Calculated properties

We ran r2SCAN+rVV10 on Rb6AuH2Cl3 in C2/m and found that its average volume of rubidium atoms by Bader partitioning is 30.4 Å3, its average volume of gold atoms by Bader partitioning is 47.5 Å3, its average volume of hydrogen atoms by Bader partitioning is 25.6 Å3 and its average volume of chlorine atoms by Bader partitioning is 39.7 Å3.
When Y₄Ga₃Sn in Pmm2 is calculated with r2SCAN, the average volume of yttrium atoms by Bader partitioning is 18.1 Å3, the average volume of gallium atoms by Bader partitioning is 30.2 Å3 and the average volume of tin atoms by Bader partitioning is 35.5 Å3.
When CaCuO₂ in Cmcm is calculated with r2SCAN+U, the average volume of calcium atoms by Bader partitioning is 11.6 Å3, the average volume of copper atoms by Bader partitioning is 11.4 Å3 and the average volume of oxygen atoms by Bader partitioning is 13.5 Å3.
We ran r2SCAN on AgPaVS4 in Imma and found that its average volume of silver atoms by Bader partitioning is 21.0 Å3, its average volume of protactinium atoms by Bader partitioning is 18.9 Å3, its average volume of vanadium atoms by Bader partitioning is 10.8 Å3 and its average volume of sulfur atoms by Bader partitioning is 25.4 Å3.
When Ca2(SO3)2·H2O in Pbcn is calculated with r2SCAN, the average volume of calcium atoms by Bader partitioning is 11.9 Å3, the average volume of hydrogen atoms by Bader partitioning is 2.3 Å3, the average volume of sulfur atoms by Bader partitioning is 12.6 Å3 and the average volume of oxygen atoms by Bader partitioning is 16.4 Å3.
When CsLaPo₂ in R3̄m is calculated with r2SCAN+rVV10, the average volume of cesium atoms by Bader partitioning is 42.0 Å3, the average volume of lanthanum atoms by Bader partitioning is 25.1 Å3 and the average volume of polonium atoms by Bader partitioning is 56.9 Å3.
When Sr₂Ag₃Al in Cm is calculated with r2SCAN, the average volume of strontium atoms by Bader partitioning is 20.5 Å3, the average volume of silver atoms by Bader partitioning is 29.9 Å3 and the average volume of aluminum atoms by Bader partitioning is 21.4 Å3.
When V(BF4)F in C2/c is calculated with r2SCAN+U, the average volume of vanadium atoms by Bader partitioning is 10.8 Å3, the average volume of boron atoms by Bader partitioning is 1.0 Å3 and the average volume of fluorine atoms by Bader partitioning is 15.3 Å3.
We ran r2SCAN+U on CdNpMoO₆ in P4₂nm and found that its average volume of cadmium atoms by Bader partitioning is 13.8 Å3, its average volume of neptunium atoms by Bader partitioning is 14.3 Å3, its average volume of molybdenum atoms by Bader partitioning is 10.7 Å3 and its average volume of oxygen atoms by Bader partitioning is 13.2 Å3.
When BaLuHO₂ in P3₂21 is calculated with r2SCAN, the average volume of barium atoms by Bader partitioning is 24.5 Å3, the average volume of lutetium atoms by Bader partitioning is 12.5 Å3, the average volume of oxygen atoms by Bader partitioning is 15.5 Å3 and the average volume of hydrogen atoms by Bader partitioning is 10.8 Å3.
When FeNi₂Zn in Pmmm is calculated with r2SCAN, the average volume of iron atoms by Bader partitioning is 10.7 Å3, the average volume of nickel atoms by Bader partitioning is 12.0 Å3 and the average volume of zinc atoms by Bader partitioning is 11.2 Å3.
When Y₃Se₂ in P3̄m1 is calculated with r2SCAN+rVV10, the average volume of yttrium atoms by Bader partitioning is 23.1 Å3 and the average volume of selenium atoms by Bader partitioning is 30.9 Å3.